| Formula | Symmetry | System | Functional | κL along a in a single 100 nm grain [W/m·K] | κL along b in a single 100 nm grain [W/m·K] | Lattice thermal conductivity κL of an individual 100 nm crystallite along the c axis [W/m·K] |
|---|---|---|---|---|---|---|
| Cs₂AgVS₄ | Fddd, #70 | absolute temperature 300 K | r2SCAN+rVV10 | 0.59 | 0.31 | 0.27 |
| K₂Zr(BO₃)₂ | R3̄m, #166 | absolute temperature 600 K | r2SCAN meta-GGA | 2.4 | 2.4 | 1.0 |
| MgGa₂GeN₄ | I4̄2m, #121 | absolute temperature 300 K | r2SCAN meta-GGA | 26 | 26 | 27 |
| pseudowollastonite-type BaGeO₃ | - | absolute temperature 600 K | r2SCAN meta-GGA | 0.97 | 0.94 | 1.4 |